| Formula | Method | Result |
|---|---|---|
| film of monoclinic TaSe3(001) on orthorhombic Ag2SeO4(011) | r2SCAN+rVV10 | shortest distance across the interface 2.55 Å; interface dipole -0.49 eV |
| film of C49 ZrSi2(010) on cubic PbSe(110) | r2SCAN+rVV10 | shortest distance across the interface 2.65 Å |
| P-3m1 Co2AlSi2(01-11) on R-3 CaPtF6(01-12) | r2SCAN+rVV10 | shortest distance across the interface 1.66 Å; interface dipole -1.53 eV |
| I41/a CaMoO4(112) on Fd-3m Si(111), fit 2 | r2SCAN+rVV10 | shortest distance across the interface 1.70 Å |
| film of orthorhombic Pb3O4(100) on SiO2(001) (I-42d) | r2SCAN+rVV10 | shortest distance across the interface 1.63 Å; interface dipole -4.13 eV |
| film of SiO2(100) (P4_12_12) on cubic SnF3(110) | r2SCAN+rVV10 | shortest distance across the interface 1.58 Å |
| Im-3m W(110) on Fm-3m MgO(100), fit 2 | r2SCAN+rVV10 | shortest distance across the interface 2.32 Å; interface dipole 2.13 eV |
| film of β-KBiS2(10-14) on SiO2(100) (I-42d) | r2SCAN+rVV10 | shortest distance across the interface 2.09 Å |
| film of orthorhombic CuTe(001) on monoclinic Te2O5(100) | r2SCAN+rVV10 | shortest distance across the interface 1.92 Å; interface dipole -3.37 eV |
| P63/mmc AuSn(10-10) on I-42d AgInS2(110) | r2SCAN+rVV10 | shortest distance across the interface 2.48 Å; interface dipole -0.70 eV |
| I41/amd Sn(100) on P-3m1 Ge2Sb2Te5(0001) | r2SCAN+rVV10 | shortest distance across the interface 3.31 Å; interface dipole -0.182 eV |
| film of β-WP2(010) on rhombohedral CsICl2(10-11) | r2SCAN+rVV10 | shortest distance across the interface 2.47 Å; interface dipole 0.05 eV |
| film of tetragonal Hf3Ge2(110) on cubic PbS(110) | r2SCAN+rVV10 | shortest distance across the interface 2.28 Å |
| P63/mmc AuSn(0001) on Cmcm HfSi2(010), fit 2 | r2SCAN+rVV10 | shortest distance across the interface 2.47 Å |
| Cmcm LaRh(010) on P63/mmc BN(0001) | r2SCAN+rVV10 | shortest distance across the interface 3.24 Å; interface dipole 0.87 eV |
| film of cubic LuMg(100) on hexagonal AlN(10-10), fit 2 | r2SCAN+rVV10 | shortest distance across the interface 2.15 Å; interface dipole -0.294 eV |
| film of hexagonal PbI2(0001) [4H polytype] on rhombohedral LaAlO3(01-12) | r2SCAN+rVV10 | shortest distance across the interface 2.88 Å |
| film of hexagonal Mg(10-10) on monoclinic BeP2(11-1) | r2SCAN+rVV10 | shortest distance across the interface 2.48 Å; interface dipole -0.84 eV |
| film of MAX-phase Ti2AlN(0001) on cubic Si(111) | r2SCAN+rVV10 | shortest distance across the interface 2.47 Å |
| film of rhombohedral SrSn2As2(0001) on tetragonal MgF2(100) | r2SCAN+rVV10 | shortest distance across the interface 3.03 Å; interface dipole -0.134 eV |
| Fm-3m Au(111) on P42/mnm TiO2(110) | r2SCAN+rVV10 | shortest distance across the interface 2.48 Å; interface dipole -0.0159 eV |
| film of orthorhombic perovskite SrRuO3(010) on tetragonal InGaP2(001) [zincblende (100)] | r2SCAN+rVV10 | shortest distance across the interface 1.83 Å; interface dipole 0.56 eV |
| film of cubic Nb3Sn(110) on β-TeO3(01-12) | r2SCAN+rVV10 | shortest distance across the interface 2.00 Å; interface dipole -3.15 eV |
| film of tetragonal Ta2Si(101) on orthorhombic AlGaN2(010) [wurtzite (10-10)], fit 2 | r2SCAN+rVV10 | shortest distance across the interface 1.86 Å; interface dipole -0.237 eV |